Simulation summary

Q: What does DFT-r2SCAN give for Sc5Ru in C2/m?
A: The Sc–Ru nearest-neighbor distance is 2.68 Å and the nearest-neighbour Sc–Sc distance is 3.11 Å.

Task: estimate the DFT-r2SCAN result for orthorhombic La<sub>2</sub>AuO<sub>4</sub> in Cmce, no. 64.
Answer: Au–O nearest-neighbor distance 2.12 Å and La–O nearest-neighbor distance 2.38 Å

Q: What does DFT-r2SCAN give for monoclinic LaBiO<sub>3</sub> in P2<sub>1</sub>/c, no. 14?
A: The Bi–O nearest-neighbor distance is 2.13 Å and the La–O nearest-neighbor distance is 2.30 Å.

Q: What does DFT-r2SCAN give for monoclinic Ba<sub>8</sub>Zn<sub>2</sub>In<sub>3</sub> in P2/m, no. 10?
A: The nearest-neighbour Zn–Zn distance is 2.50 Å, the nearest-neighbour In–In distance is 3.02 Å, the Ba–In nearest-neighbor distance is 3.45 Å and the Ba–Zn nearest-neighbor distance is 3.51 Å.

Q: What does r2SCAN+rVV10 give for trigonal Ba<sub>3</sub>Au<sub>2</sub>Zn<sub>2</sub>Sb<sub>4</sub> in P-3m1, no. 164?
A: The Au–Sb nearest-neighbor distance is 2.71 Å, the Zn–Sb nearest-neighbor distance is 2.76 Å and the Ba–Sb nearest-neighbor distance is 3.48 Å.

Q: What does r2SCAN+rVV10 give for orthorhombic Sr<sub>2</sub>ZnAs<sub>2</sub> in Ibam, no. 72?
A: The Zn–As nearest-neighbor distance is 2.55 Å and the Sr–Zn nearest-neighbor distance is 3.11 Å.

Task: estimate the r2SCAN+rVV10 result for trigonal KNaOsCl<sub>6</sub> in P312, no. 149.
Answer: Os–Cl nearest-neighbor distance 2.34 Å, Na–Cl nearest-neighbor distance 2.75 Å and K–Cl nearest-neighbor distance 3.07 Å

Task: estimate the r2SCAN+rVV10 result for tetragonal RbLuTe<sub>4</sub> in P4/nbm, no. 125.
Answer: nearest-neighbour Te–Te distance 2.81 Å, Lu–Te nearest-neighbor distance 3.15 Å and Rb–Te nearest-neighbor distance 3.73 Å

Task: estimate the DFT-r2SCAN result for Pd13B2 in P-1.
Answer: Pd–B nearest-neighbor distance 2.02 Å and nearest-neighbour Pd–Pd distance 2.75 Å

Q: What does r2SCAN+U+rVV10 give for CsVBr3 in P63/mmc?
A: The V–Br nearest-neighbor distance is 2.64 Å and the Cs–Br nearest-neighbor distance is 3.77 Å.

Q: What does DFT-r2SCAN give for hexagonal Cr<sub>4</sub>ZnGaN<sub>2</sub> in P-6m2, no. 187?
A: The Cr–N nearest-neighbor distance is 2.01 Å, the Cr–Ga nearest-neighbor distance is 2.66 Å and the Cr–Zn nearest-neighbor distance is 2.72 Å.

Q: What does DFT-r2SCAN give for tetragonal La<sub>2</sub>Pt<sub>4</sub>AuAl<sub>3</sub> in P-4m2, no. 115?
A: The Pt–Al nearest-neighbor distance is 2.48 Å, the Pt–Au nearest-neighbor distance is 2.76 Å and the La–Pt nearest-neighbor distance is 3.11 Å.

Q: What does r2SCAN+rVV10 give for rhombohedral NaNdSeS in R3m, no. 160?
A: The Nd–S nearest-neighbor distance is 2.85 Å, the Nd–Se nearest-neighbor distance is 2.95 Å and the Na–S nearest-neighbor distance is 2.97 Å.

Task: estimate the r2SCAN+rVV10 result for formic acid (CH<sub>2</sub>O<sub>2</sub>).
Answer: H–O nearest-neighbor distance 1.03 Å, C–H nearest-neighbor distance 1.09 Å and C–O nearest-neighbor distance 1.23 Å

Task: estimate the DFT-r2SCAN result for monoclinic BaBiO3 in C2/m.
Answer: Bi–O nearest-neighbor distance 2.13 Å and Ba–O nearest-neighbor distance 2.70 Å

Task: estimate the DFT-r2SCAN result for cubic CaRhPdIn in F-43m, no. 216.
Answer: Ca–Pd nearest-neighbor distance 2.87 Å, Ca–Rh nearest-neighbor distance 2.87 Å and Rh–In nearest-neighbor distance 2.87 Å

Q: What does DFT-r2SCAN give for TlNbV2O8 in Pnma?
A: The V–O nearest-neighbor distance is 1.61 Å, the Nb–O nearest-neighbor distance is 1.95 Å and the Tl–O nearest-neighbor distance is 2.62 Å.

Q: What does r2SCAN+U give for tetragonal Mg<sub>6</sub>ZnVO<sub>8</sub> in P4/mmm, no. 123?
A: The Mg–O nearest-neighbor distance is 2.07 Å, the V–O nearest-neighbor distance is 2.12 Å and the Zn–O nearest-neighbor distance is 2.12 Å.

Q: What does DFT-r2SCAN give for tetragonal Lu<sub>2</sub>MnO<sub>2</sub>Se<sub>2</sub> in P-4m2, no. 115?
A: The Lu–O nearest-neighbor distance is 2.18 Å and the Mn–Se nearest-neighbor distance is 2.51 Å.

Q: What does DFT-r2SCAN give for hexagonal ScO in P6<sub>3</sub>/mmc, no. 194?
A: The Sc–O nearest-neighbor distance is 2.23 Å.

Q: What does DFT-r2SCAN give for orthorhombic ordered ScIn<sub>0.5</sub>Ga<sub>0.5</sub> in Pmma, no. 51?
A: The Sc–Ga nearest-neighbor distance is 2.86 Å and the Sc–In nearest-neighbor distance is 3.01 Å.

Q: What does DFT-r2SCAN give for Zr4W2Ga3C3 in C2/c?
A: The W–C nearest-neighbor distance is 2.10 Å, the Zr–C nearest-neighbor distance is 2.29 Å and the nearest-neighbour Ga–Ga distance is 2.67 Å.

Task: estimate the DFT-r2SCAN result for MoPd2Ge3 in Pmc21.
Answer: Pd–Ge nearest-neighbor distance 2.47 Å and Mo–Ge nearest-neighbor distance 2.57 Å

Q: What does DFT-r2SCAN give for monoclinic Mg<sub>2</sub>CoSi<sub>2</sub> in C2/m, no. 12?
A: The Co–Si nearest-neighbor distance is 2.24 Å and the Mg–Si nearest-neighbor distance is 2.72 Å.